DFT results

Task: estimate the r²SCAN+SOC result for antifluorite rubidium oxide (Fm-3m).
Answer: unit-cell volume (Z = 4) 307.3 Å³

Task: estimate the CHGNet 0.3.0 (machine-learned potential) result for tetragonal Ba122.
Answer: unit-cell volume 201.2 Å³ and number of atoms in the cell 10

Q: What does r²SCAN+rVV10 give for Zr2TiBeN (Cmcm)?
A: The unit-cell volume is 296.2 Å³ and the number of formula units Z is 4.

Task: estimate the MS1 result for MgBeZn2S4 (P3m1).
Answer: unit-cell volume (8 atoms) 154.3 Å³

Q: What does HSE06+D3(BJ) give for ordered ReS1.25Se0.75 (P3m1)?
A: The unit-cell volume is 203.3 Å³ and the number of atoms in the cell is 12.

Q: What does MEAM (force field) give for Mn3CoNi2 (Pmmm) (remark: not the ground state)?
A: The unit-cell volume is 69.59 Å³, the number of atoms in the cell is 6 and the volume per atom is 11.60 Å³.

Q: What does PET-MAD-S 1.6+D3(BJ) (machine-learned potential) give for ZrGeTe4 (Cmc21)?
A: The unit-cell volume (24 atoms) is 709.0 Å³ and the volume per atom is 29.54 Å³.

Q: What does DFT (r2SCAN) give for ScB3C3 (R-3c)?
A: The unit-cell volume (hexagonal axes) is 431.8 Å³ and the number of formula units Z is 6.

Q: What does DFT (PBEsol) give for R-niobium pentoxide?
A: The unit-cell volume (14 atoms) is 193.5 Å³.

Task: estimate the hybrid DFT (HSE06) result for Zn5STe4 (R3m).
Answer: unit-cell volume (hexagonal axes) 814.6 Å³ and number of atoms in the cell 30

Task: estimate the DFT (r2SCAN) result for Pa2NpO7 (R-3m).
Answer: unit-cell volume (hexagonal axes, Z = 3) 405.6 Å³ and volume per atom 13.52 Å³

Task: estimate the PET-MAD-S 1.6 (machine-learned potential) result for C14 Mg2Y (P63/mmc).
Answer: unit-cell volume 315.3 Å³ and number of atoms in the cell 12

Q: What does vdW-DF3-opt1 give for Ba3Sr (P-6m2)?
A: The unit-cell volume is 220.3 Å³, the number of formula units Z is 1 and the volume per atom is 55.08 Å³.

Task: estimate the DFT (r2SCAN) result for Y4MgI (P-6m2).
Answer: unit-cell volume 189.2 Å³ and number of atoms in the cell 6

Q: What does DFT (PBEsol) give for In2Al2PAs3 (P-4m2)?
A: The unit-cell volume is 198.1 Å³ and the number of formula units Z is 1.

Q: What does DFT (PBEsol) give for HfZr3S8 (Cmmm)?
A: The unit-cell volume is 466.6 Å³ and the number of formula units Z is 2.

Q: What does DFT (r2SCAN) give for LiGaSiO4 (I212121)?
A: The unit-cell volume is 295.4 Å³ and the number of atoms in the cell is 28.

Q: What does DFT (PBE) give for Th7Rh3 (P63mc)?
A: The unit-cell volume (Z = 2) is 551.2 Å³.

Q: What does r²SCAN+rVV10 give for Fe5Co3 (R32)?
A: The unit-cell volume (hexagonal axes) is 274.9 Å³ and the number of formula units Z is 3.

Q: What does HSE12+SOC give for ordered Ta1.5Nb1.5Mo (R-3m)?
A: The unit-cell volume (hexagonal axes) is 413.2 Å³ and the number of atoms in the cell is 24.

Q: What does DFT (r2SCAN) give for WNi3 (I4/mmm)?
A: The unit-cell volume is 92.72 Å³ and the number of formula units Z is 2.

Task: estimate the DFT (LDA) result for H4InNF4 (I4/mcm).
Answer: unit-cell volume (40 atoms) 399.7 Å³

Task: estimate the MS2 result for carobbiite (potassium fluoride).
Answer: unit-cell volume (Z = 4) 151.5 Å³ and volume per atom 18.94 Å³

Q: What does r²SCAN+D4 give for nitrosyl chloride (NOCl) (Pnma)?
A: The unit-cell volume (Z = 4) is 230.4 Å³ and the volume per atom is 19.20 Å³.

Task: estimate the DFT (PBEsol) result for Zr5Al4 (P63/mcm).
Answer: unit-cell volume 348.3 Å³ and number of formula units Z 2

Task: estimate the hybrid DFT (HSE06) result for LuPt2Si2 (I4/mmm).
Answer: unit-cell volume 167.7 Å³, number of atoms in the cell 10 and volume per atom 16.77 Å³

Q: What does DFT (r2SCAN) give for BaZnGe3 (I4mm)?
A: The unit-cell volume is 225.7 Å³ and the number of atoms in the cell is 10.

Q: What does r²SCAN+rVV10 give for C17H11NO (Pc)?
A: The unit-cell volume is 569.4 Å³, the number of atoms in the cell is 60 and the volume per atom is 9.490 Å³.

Q: What does GAM give for SbAl2NAs2 (Imm2)?
A: The unit-cell volume is 255.7 Å³, the number of formula units Z is 2 and the volume per atom is 21.30 Å³.

Task: estimate the DFT (PBE) result for WHf3Si4 (Pmm2).
Answer: unit-cell volume 137.4 Å³, number of formula units Z 1 and volume per atom 17.18 Å³

Task: estimate the r²SCAN+rVV10 result for Mg4Pd5Sb4 (P-43m).
Answer: unit-cell volume (Z = 1) 253.0 Å³ and volume per atom 19.46 Å³

Task: estimate the DFT (PBEsol) result for Ag5In2Sn (I4/mmm).
Answer: unit-cell volume 305.1 Å³ and number of formula units Z 2